At the r²SCAN + spin-orbit coupling level, n-type carriers in orthorhombic TaIrSi (Pnma) (remark: The undoped crystal's own electrons and holes change the coefficient by 10 μV/K or more up to 10²¹ per cm³ at 300 K, up to 10²¹ at 600 K and up to 10²¹ at 900 K, and the second set's often at heavier doping and lower temperature too. Those values hang on the overlap, and on giving electrons and holes the same relaxation time. HSE06 gives these bands no gap) shows a thermopower S with 1e+18 carriers/cm³ at 600 K of -2 μV/K, a thermopower S with 1e+19 carriers/cm³ at 600 K of -2 μV/K, a thermopower S with 1e+20 carriers/cm³ at 600 K of -3 μV/K and a thermopower S with 1e+21 carriers/cm³ at 600 K of -7 μV/K. According to HSE06 + spin-orbit coupling, n-type carriers in monoclinic Ba2ZnO3 (C2/c) has a thermopower S with 1e+18 carriers/cm³ at 600 K of -465 μV/K, a thermopower S with 1e+19 carriers/cm³ at 600 K of -271 μV/K and a thermopower S with 1e+20 carriers/cm³ at 600 K of -106 μV/K. According to HSE06 + spin-orbit coupling, electrons in NbS3-I (P-1) has a thermopower S with 1e+18 carriers/cm³ at 600 K of -605 μV/K, a thermopower S with 1e+19 carriers/cm³ at 600 K of -408 μV/K, a thermopower S with 1e+20 carriers/cm³ at 600 K of -219 μV/K and a thermopower S with 1e+21 carriers/cm³ at 600 K of -72 μV/K. According to HSE06 + spin-orbit coupling, holes in the valence band of monoclinic Sr3Pt2O6 (C2/c) (remark: The holes are so heavy that they may hop rather than move in bands, which the calculation assumes) has a thermopower S with 1e+18 carriers/cm³ at 600 K of 777 μV/K, a thermopower S with 1e+19 carriers/cm³ at 600 K of 579 μV/K, a thermopower S with 1e+20 carriers/cm³ at 600 K of 380 μV/K and a thermopower S with 1e+21 carriers/cm³ at 600 K of 184 μV/K. According to HSE06 + spin-orbit coupling, holes in the valence band of cubic ordered Mg0.25Cd0.75Te (P-43m) has a thermopower S with 1e+18 carriers/cm³ at 600 K of 580 μV/K, a thermopower S with 1e+19 carriers/cm³ at 600 K of 383 μV/K, a thermopower S with 1e+20 carriers/cm³ at 600 K of 196 μV/K and a thermopower S with 1e+21 carriers/cm³ at 600 K of 69 μV/K. According to HSE06 + spin-orbit coupling, n-type carriers in monoclinic Sr3Ta2O8 (C2/c) has a thermopower S with 1e+18 carriers/cm³ at 600 K of -745 μV/K, a thermopower S with 1e+19 carriers/cm³ at 600 K of -546 μV/K, a thermopower S with 1e+20 carriers/cm³ at 600 K of -349 μV/K and a thermopower S with 1e+21 carriers/cm³ at 600 K of -156 μV/K. At the HSE06 + spin-orbit coupling level, electrons in Ba2MgS3 (Pnma) shows a thermopower S with 1e+18 carriers/cm³ at 600 K of -490 μV/K, a thermopower S with 1e+19 carriers/cm³ at 600 K of -295 μV/K and a thermopower S with 1e+20 carriers/cm³ at 600 K of -121 μV/K. According to HSE06 + spin-orbit coupling, n-type carriers in α-As2Te3 has a thermopower S with 1e+18 carriers/cm³ at 600 K of -479 μV/K, a thermopower S with 1e+19 carriers/cm³ at 600 K of -303 μV/K, a thermopower S with 1e+20 carriers/cm³ at 600 K of -155 μV/K and a thermopower S with 1e+21 carriers/cm³ at 600 K of -65 μV/K. At the r²SCAN + spin-orbit coupling level, holes in the valence band of monoclinic Ca4SnSe5 (C2/m) shows a thermopower S with 1e+18 carriers/cm³ at 600 K of 695 μV/K, a thermopower S with 1e+19 carriers/cm³ at 600 K of 496 μV/K, a thermopower S with 1e+20 carriers/cm³ at 600 K of 300 μV/K and a thermopower S with 1e+21 carriers/cm³ at 600 K of 116 μV/K. According to r²SCAN + spin-orbit coupling, n-type carriers in orthorhombic K2CdPb (Cmcm) (remark: The undoped crystal's own electrons and holes change the coefficient by 10 μV/K or more up to 10¹⁸ per cm³ at 300 K, up to 10¹⁹ at 600 K and up to 10²⁰ at 900 K, and the second set's often at heavier doping and lower temperature too. Those values hang on the gap, and on giving electrons and holes the same relaxation time. r2SCAN usually makes a gap too narrow. HSE06 gives these bands a gap of 0.36 eV) has a thermopower S with 1e+18 carriers/cm³ at 600 K of -94 μV/K, a thermopower S with 1e+19 carriers/cm³ at 600 K of -153 μV/K, a thermopower S with 1e+20 carriers/cm³ at 600 K of -202 μV/K and a thermopower S with 1e+21 carriers/cm³ at 600 K of -68 μV/K. At the r²SCAN + spin-orbit coupling level, holes in the valence band of trigonal Sr3Ga3Ge2NbO14 (P321) (remark: The holes are so heavy that they may hop rather than move in bands, which the calculation assumes) shows a thermopower S with 1e+18 carriers/cm³ at 600 K of 800 μV/K, a thermopower S with 1e+19 carriers/cm³ at 600 K of 602 μV/K, a thermopower S with 1e+20 carriers/cm³ at 600 K of 403 μV/K and a thermopower S with 1e+21 carriers/cm³ at 600 K of 203 μV/K. At the HSE06 + spin-orbit coupling level, holes in the valence band of orthorhombic TaFeP (Pnma) shows a thermopower S with 1e+18 carriers/cm³ at 600 K of -7 μV/K, a thermopower S with 1e+19 carriers/cm³ at 600 K of -7 μV/K, a thermopower S with 1e+20 carriers/cm³ at 600 K of -7 μV/K and a thermopower S with 1e+21 carriers/cm³ at 600 K of -5 μV/K. According to HSE06 + spin-orbit coupling, holes in the valence band of orthorhombic BaNb2O6 (Pmma) has a thermopower S with 1e+18 carriers/cm³ at 600 K of 794 μV/K, a thermopower S with 1e+19 carriers/cm³ at 600 K of 595 μV/K, a thermopower S with 1e+20 carriers/cm³ at 600 K of 397 μV/K and a thermopower S with 1e+21 carriers/cm³ at 600 K of 198 μV/K. At the HSE06 level, holes in the valence band of orthorhombic NdBr3 (Cmcm) shows a thermopower S with 1e+18 carriers/cm³ at 600 K of 627 μV/K, a thermopower S with 1e+19 carriers/cm³ at 600 K of 430 μV/K, a thermopower S with 1e+20 carriers/cm³ at 600 K of 238 μV/K and a thermopower S with 1e+21 carriers/cm³ at 600 K of 93 μV/K. At the HSE06 + spin-orbit coupling level, holes in the valence band of trigonal Bi4SnS7 (P-3m1) shows a thermopower S with 1e+18 carriers/cm³ at 600 K of -109 μV/K, a thermopower S with 1e+19 carriers/cm³ at 600 K of 484 μV/K, a thermopower S with 1e+20 carriers/cm³ at 600 K of 342 μV/K and a thermopower S with 1e+21 carriers/cm³ at 600 K of 141 μV/K. According to r²SCAN + spin-orbit coupling, electrons in La2AuAs2O (C2/m) (remark: The undoped crystal's own electrons and holes change the coefficient by 10 μV/K or more up to 10¹⁹ per cm³ at 300 K, up to 10²⁰ at 600 K and up to 10²⁰ at 900 K, and the second set's often at heavier doping and lower temperature too. Those values hang on the gap, and on giving electrons and holes the same relaxation time. r2SCAN usually makes a gap too narrow. HSE06 gives these bands a gap of 0.27 eV) has a thermopower S with 1e+18 carriers/cm³ at 600 K of -32 μV/K, a thermopower S with 1e+19 carriers/cm³ at 600 K of -91 μV/K, a thermopower S with 1e+20 carriers/cm³ at 600 K of -192 μV/K and a thermopower S with 1e+21 carriers/cm³ at 600 K of -68 μV/K. According to HSE06 + spin-orbit coupling, holes in AgZnAsO4 (I-4) has a thermopower S with 1e+18 carriers/cm³ at 600 K of 799 μV/K, a thermopower S with 1e+19 carriers/cm³ at 600 K of 600 μV/K, a thermopower S with 1e+20 carriers/cm³ at 600 K of 402 μV/K and a thermopower S with 1e+21 carriers/cm³ at 600 K of 205 μV/K. According to r²SCAN + spin-orbit coupling, n-type carriers in triclinic LiLa2VO6 (P-1) (remark: The electrons are so heavy that they may hop rather than move in bands, which the calculation assumes) has a thermopower S with 1e+18 carriers/cm³ at 600 K of -824 μV/K, a thermopower S with 1e+19 carriers/cm³ at 600 K of -626 μV/K, a thermopower S with 1e+20 carriers/cm³ at 600 K of -427 μV/K and a thermopower S with 1e+21 carriers/cm³ at 600 K of -227 μV/K. At the r²SCAN + spin-orbit coupling level, n-type carriers in stannite Cu2CdSiTe4 (I-42m) (remark: The undoped crystal's own electrons and holes change the coefficient by 10 μV/K or more up to 10¹⁹ per cm³ at 900 K, and the second set's often at heavier doping and lower temperature too. Those values hang on the gap, and on giving electrons and holes the same relaxation time. r2SCAN usually makes a gap too narrow. HSE06 gives these bands a gap of 1.10 eV) shows a thermopower S with 1e+18 carriers/cm³ at 600 K of -475 μV/K, a thermopower S with 1e+19 carriers/cm³ at 600 K of -287 μV/K, a thermopower S with 1e+20 carriers/cm³ at 600 K of -121 μV/K and a thermopower S with 1e+21 carriers/cm³ at 600 K of -41 μV/K. At the r²SCAN + spin-orbit coupling level, holes in the valence band of rhombohedral Sr3CaPtO6 (R-3c) (remark: The holes are so heavy that they may hop rather than move in bands, which the calculation assumes) shows a thermopower S with 1e+18 carriers/cm³ at 600 K of 783 μV/K, a thermopower S with 1e+19 carriers/cm³ at 600 K of 585 μV/K, a thermopower S with 1e+20 carriers/cm³ at 600 K of 386 μV/K and a thermopower S with 1e+21 carriers/cm³ at 600 K of 184 μV/K. At the r²SCAN + spin-orbit coupling level, holes in the valence band of orthorhombic WO2Cl2 (Pmc2_1) shows a thermopower S with 1e+18 carriers/cm³ at 600 K of 830 μV/K, a thermopower S with 1e+19 carriers/cm³ at 600 K of 632 μV/K, a thermopower S with 1e+20 carriers/cm³ at 600 K of 434 μV/K and a thermopower S with 1e+21 carriers/cm³ at 600 K of 240 μV/K. According to r²SCAN + spin-orbit coupling, holes in the valence band of orthorhombic GeO (Pbcm) has a thermopower S with 1e+18 carriers/cm³ at 600 K of 697 μV/K, a thermopower S with 1e+19 carriers/cm³ at 600 K of 499 μV/K, a thermopower S with 1e+20 carriers/cm³ at 600 K of 301 μV/K and a thermopower S with 1e+21 carriers/cm³ at 600 K of 117 μV/K. According to r²SCAN + spin-orbit coupling, holes in the valence band of monoclinic As2Se2S (C2/m) (remark: The undoped crystal's own electrons and holes change the coefficient by 10 μV/K or more up to 10¹⁹ per cm³ at 900 K, and the second set's often at heavier doping and lower temperature too. Those values hang on the gap, and on giving electrons and holes the same relaxation time. r2SCAN usually makes a gap too narrow. HSE06 gives these bands a gap of 1.18 eV) has a thermopower S with 1e+18 carriers/cm³ at 600 K of 657 μV/K, a thermopower S with 1e+19 carriers/cm³ at 600 K of 460 μV/K, a thermopower S with 1e+20 carriers/cm³ at 600 K of 268 μV/K and a thermopower S with 1e+21 carriers/cm³ at 600 K of 100 μV/K. At the HSE06 + spin-orbit coupling level, holes in the valence band of monoclinic Ca2ZnAsN (P2_1/m) shows a thermopower S with 1e+18 carriers/cm³ at 600 K of 511 μV/K, a thermopower S with 1e+19 carriers/cm³ at 600 K of 316 μV/K, a thermopower S with 1e+20 carriers/cm³ at 600 K of 146 μV/K and a thermopower S with 1e+21 carriers/cm³ at 600 K of 40 μV/K.